Compound	Symmetry	Method	Remark	Result
SrCuSbOSe2	P21/m	r2SCAN + SOC	The undoped crystal's own electrons and holes change the coefficient by 10 μV/K or more up to 10¹⁸ per cm³ at 900 K, and the second set's often at heavier doping and lower temperature too. Those values hang on the gap, and on giving electrons and holes the same relaxation time. r2SCAN usually makes a gap too narrow. HSE06 gives these bands a gap of 1.78 eV	S (undoped, highest-σ direction, 600 K) -911 μV K⁻¹; S (undoped, highest-σ direction, 900 K) -612 μV K⁻¹; Seebeck coeff. (intrinsic, 2nd most conductive direction, 600 K) -155 μV K⁻¹
Sr4Sn4O11	Pm	HSE06 + SOC	-	Seebeck coefficient at zero doping and T = 600 K -317 μV K⁻¹; Seebeck coefficient at zero doping and T = 900 K -233 μV K⁻¹
KAg2PS4	I-42m	r2SCAN + SOC	-	a-axis Seebeck coefficient αa (undoped, T = 900 K) -446 μV K⁻¹; Sc (undoped, 900 K) -330 μV K⁻¹
BaAg2GeTe3S	P1	r2SCAN + SOC	The undoped crystal's own electrons and holes change the coefficient by 10 μV/K or more up to 10¹⁹ per cm³ at 600 K and up to 10¹⁹ at 900 K, and the second set's often at heavier doping and lower temperature too. Those values, of which some even have their sign reversed, hang on the gap, and on giving electrons and holes the same relaxation time. r2SCAN usually makes a gap too narrow. HSE06 gives these bands a gap of 0.65 eV	thermoelectric power of the undoped crystal along its least conducting principal axis at 300 K -176 μV K⁻¹; thermoelectric power of the undoped crystal along its least conducting principal axis at 600 K -112 μV K⁻¹; thermoelectric power of the undoped crystal along its least conducting principal axis at 900 K -77 μV K⁻¹
Sr2AuSb	Fm-3m	r2SCAN + SOC	The undoped crystal's own electrons and holes change the coefficient by 10 μV/K or more up to 10¹⁸ per cm³ at 600 K and up to 10¹⁹ at 900 K, and the second set's often at heavier doping and lower temperature too. Those values hang on the gap, and on giving electrons and holes the same relaxation time. r2SCAN usually makes a gap too narrow. HSE06 gives these bands a gap of 0.70 eV	Seebeck coefficient at zero doping and T = 600 K 67 μV K⁻¹; Seebeck coefficient at zero doping and T = 900 K 52 μV K⁻¹
ZrSeS	P3m1	HSE06 + SOC	-	Seebeck coefficient at zero doping and T = 900 K 2 μV K⁻¹
Ag2HgGeS4	Pc	HSE06 + SOC	-	S (undoped, highest-σ direction, 900 K) -701 μV K⁻¹; Seebeck coeff. (intrinsic, 2nd most conductive direction, 900 K) -674 μV K⁻¹; thermoelectric power of the undoped crystal along its least conducting principal axis at 900 K -693 μV K⁻¹
NaAuO2	Cmcm	r2SCAN + SOC	-	a-axis Seebeck coefficient αa (undoped, T = 900 K) 104 μV K⁻¹; thermopower S (undoped, b direction, 900 K) -824 μV K⁻¹; Sc (undoped, 900 K) -415 μV K⁻¹
Ga5P3Se3	Pmm2	HSE06 + SOC	-	Seebeck coefficient at zero doping and T = 900 K -508 μV K⁻¹
Cu2ZnSiTe2S2	C2	r2SCAN + SOC	The undoped crystal's own electrons and holes change the coefficient by 10 μV/K or more up to 10¹⁸ per cm³ at 900 K, and the second set's often at heavier doping and lower temperature too. Those values hang on the gap, and on giving electrons and holes the same relaxation time. r2SCAN usually makes a gap too narrow. HSE06 gives these bands a gap of 1.66 eV	Seebeck coefficient at zero doping and T = 600 K -568 μV K⁻¹; Seebeck coefficient at zero doping and T = 900 K -387 μV K⁻¹
CaPb2UO6	P21/c	r2SCAN + SOC	-	S (undoped, highest-σ direction, 900 K) 993 μV K⁻¹; Seebeck coeff. (intrinsic, 2nd most conductive direction, 900 K) 952 μV K⁻¹; thermoelectric power of the undoped crystal along its least conducting principal axis at 900 K 908 μV K⁻¹
NdSeF	P4/nmm	HSE	-	a-axis Seebeck coefficient αa (undoped, T = 900 K) -151 μV K⁻¹; Sc (undoped, 900 K) -883 μV K⁻¹
BaAu2Se2	I41/amd	r2SCAN + SOC	-	a-axis Seebeck coefficient αa (undoped, T = 900 K) -84 μV K⁻¹; Sc (undoped, 900 K) -870 μV K⁻¹
Ag2InBSe4	I-4	r2SCAN + SOC	The undoped crystal's own electrons and holes change the coefficient by 10 μV/K or more up to 10¹⁸ per cm³ at 900 K, and the second set's often at heavier doping and lower temperature too. Those values hang on the gap, and on giving electrons and holes the same relaxation time. r2SCAN usually makes a gap too narrow. HSE06 gives these bands a gap of 1.51 eV	a-axis Seebeck coefficient αa (undoped, T = 600 K) -528 μV K⁻¹; a-axis Seebeck coefficient αa (undoped, T = 900 K) -344 μV K⁻¹; Sc (undoped, 600 K) -677 μV K⁻¹; Sc (undoped, 900 K) -452 μV K⁻¹
Sc2Se2S	C2/m	r2SCAN + SOC	The undoped crystal's own electrons and holes change the coefficient by 10 μV/K or more up to 10¹⁸ per cm³ at 900 K, and the second set's often at heavier doping and lower temperature too. Those values hang on the gap, and on giving electrons and holes the same relaxation time. r2SCAN usually makes a gap too narrow. HSE06 gives these bands a gap of 1.41 eV	Seebeck coefficient at zero doping and T = 600 K -95 μV K⁻¹; Seebeck coefficient at zero doping and T = 900 K -84 μV K⁻¹
InAsTe3	P21/m	HSE06 + SOC	-	S (undoped, highest-σ direction, 300 K) -120 μV K⁻¹; S (undoped, highest-σ direction, 600 K) -99 μV K⁻¹; S (undoped, highest-σ direction, 900 K) -110 μV K⁻¹; Seebeck coeff. (intrinsic, 2nd most conductive direction, 300 K) -55 μV K⁻¹; Seebeck coeff. (intrinsic, 2nd most conductive direction, 600 K) -80 μV K⁻¹; Seebeck coeff. (intrinsic, 2nd most conductive direction, 900 K) -115 μV K⁻¹
GaGeAsS	P3m1	r2SCAN + SOC	The undoped crystal's own electrons and holes change the coefficient by 10 μV/K or more up to 10¹⁸ per cm³ at 900 K, and the second set's often at heavier doping and lower temperature too. Those values hang on the gap, and on giving electrons and holes the same relaxation time. r2SCAN usually makes a gap too narrow. HSE06 gives these bands a gap of 1.50 eV	a-axis Seebeck coefficient αa (undoped, T = 600 K) -779 μV K⁻¹; a-axis Seebeck coefficient αa (undoped, T = 900 K) -542 μV K⁻¹; Sc (undoped, 600 K) 408 μV K⁻¹; Sc (undoped, 900 K) 292 μV K⁻¹
Sb2TeSe2	R3m	HSE06 + SOC	-	a-axis Seebeck coefficient αa (undoped, T = 300 K) -105 μV K⁻¹; a-axis Seebeck coefficient αa (undoped, T = 600 K) -18 μV K⁻¹; Sc (undoped, 300 K) 121 μV K⁻¹; Sc (undoped, 600 K) 186 μV K⁻¹; Sc (undoped, 900 K) 212 μV K⁻¹
RbTlO2	R-3m	r2SCAN + SOC	The undoped crystal's own electrons and holes change the coefficient by 10 μV/K or more up to 10¹⁸ per cm³ at 900 K, and the second set's often at heavier doping and lower temperature too. Those values hang on the gap, and on giving electrons and holes the same relaxation time. r2SCAN usually makes a gap too narrow. HSE06 gives these bands a gap of 2.02 eV	a-axis Seebeck coefficient αa (undoped, T = 900 K) -543 μV K⁻¹; Sc (undoped, 900 K) -590 μV K⁻¹
SrBiCuSe3	P21/m	HSE06 + SOC	-	Seebeck coefficient at zero doping and T = 600 K -370 μV K⁻¹; Seebeck coefficient at zero doping and T = 900 K -241 μV K⁻¹
Sb2Se2S	R3m	HSE06 + SOC	-	Seebeck coefficient at zero doping and T = 300 K -295 μV K⁻¹; Seebeck coefficient at zero doping and T = 600 K -94 μV K⁻¹; Seebeck coefficient at zero doping and T = 900 K -40 μV K⁻¹
Ca3GaAs3	Pnma	HSE06 + SOC	-	Seebeck coefficient at zero doping and T = 600 K -292 μV K⁻¹; Seebeck coefficient at zero doping and T = 900 K -265 μV K⁻¹
K2NaInAs2	Ibam	HSE06 + SOC	-	Seebeck coefficient at zero doping and T = 900 K -655 μV K⁻¹
HgBeTe2	I-42d	r2SCAN + SOC	-	Seebeck coefficient at zero doping and T = 600 K -176 μV K⁻¹; Seebeck coefficient at zero doping and T = 900 K -139 μV K⁻¹
GeSb2Se4	R-3m	HSE06 + SOC	-	a-axis Seebeck coefficient αa (undoped, T = 300 K) -83 μV K⁻¹; a-axis Seebeck coefficient αa (undoped, T = 600 K) -33 μV K⁻¹; a-axis Seebeck coefficient αa (undoped, T = 900 K) -17 μV K⁻¹; Sc (undoped, 300 K) 118 μV K⁻¹; Sc (undoped, 600 K) 153 μV K⁻¹; Sc (undoped, 900 K) 200 μV K⁻¹
BaCaSi	Pnma	r2SCAN + SOC	The undoped crystal's own electrons and holes change the coefficient by 10 μV/K or more up to 10¹⁹ per cm³ at 600 K and up to 10²⁰ at 900 K, and the second set's often at heavier doping and lower temperature too. Those values, of which some even have their sign reversed, hang on the gap, and on giving electrons and holes the same relaxation time. r2SCAN usually makes a gap too narrow. HSE06 gives these bands a gap of 0.68 eV	Sc (undoped, 300 K) -599 μV K⁻¹; Sc (undoped, 600 K) -322 μV K⁻¹; Sc (undoped, 900 K) -236 μV K⁻¹
NbRhGe	Pnma	HSE06 + SOC	-	Seebeck coefficient at zero doping and T = 300 K 15 μV K⁻¹; Seebeck coefficient at zero doping and T = 600 K 15 μV K⁻¹; Seebeck coefficient at zero doping and T = 900 K 14 μV K⁻¹
ScRhSi2	Pnma	HSE06 + SOC	-	Seebeck coefficient at zero doping and T = 300 K 0 μV K⁻¹; Seebeck coefficient at zero doping and T = 600 K 3 μV K⁻¹; Seebeck coefficient at zero doping and T = 900 K 6 μV K⁻¹
YbCuSb	P63/mmc	r2SCAN + SOC	The undoped crystal's own electrons and holes change the coefficient by 10 μV/K or more up to 10²¹ per cm³ at 300 K, up to 10²¹ at 600 K and up to 10²¹ at 900 K, and the second set's often at heavier doping and lower temperature too. Those values, of which some even have their sign reversed, hang on the overlap, and on giving electrons and holes the same relaxation time. r2SCAN can close a real gap	Seebeck coefficient at zero doping and T = 300 K -53 μV K⁻¹; Seebeck coefficient at zero doping and T = 600 K -71 μV K⁻¹; Seebeck coefficient at zero doping and T = 900 K -80 μV K⁻¹
NbIrGe	Pnma	r2SCAN + SOC	The undoped crystal's own electrons and holes change the coefficient by 10 μV/K or more up to 10²¹ per cm³ at 300 K, up to 10²¹ at 600 K and up to 10²¹ at 900 K, and the second set's often at heavier doping and lower temperature too. Those values, of which some even have their sign reversed, hang on the overlap, and on giving electrons and holes the same relaxation time	a-axis Seebeck coefficient αa (undoped, T = 300 K) -6 μV K⁻¹; a-axis Seebeck coefficient αa (undoped, T = 600 K) -6 μV K⁻¹; a-axis Seebeck coefficient αa (undoped, T = 900 K) -2 μV K⁻¹; thermopower S (undoped, b direction, 300 K) -4 μV K⁻¹; thermopower S (undoped, b direction, 600 K) -9 μV K⁻¹; thermopower S (undoped, b direction, 900 K) -12 μV K⁻¹
Bi2S3	R-3c	HSE06 + SOC	-	a-axis Seebeck coefficient αa (undoped, T = 600 K) 479 μV K⁻¹; a-axis Seebeck coefficient αa (undoped, T = 900 K) 318 μV K⁻¹; Sc (undoped, 600 K) -28 μV K⁻¹; Sc (undoped, 900 K) -24 μV K⁻¹
Zr3TiS8	R-3m	r2SCAN + SOC	The undoped crystal's own electrons and holes change the coefficient by 10 μV/K or more up to 10¹⁸ per cm³ at 600 K and up to 10¹⁹ at 900 K, and the second set's often at heavier doping and lower temperature too. Those values hang on the gap, and on giving electrons and holes the same relaxation time. r2SCAN usually makes a gap too narrow. HSE06 gives these bands a gap of 1.28 eV	Seebeck coefficient at zero doping and T = 600 K 18 μV K⁻¹; Seebeck coefficient at zero doping and T = 900 K 39 μV K⁻¹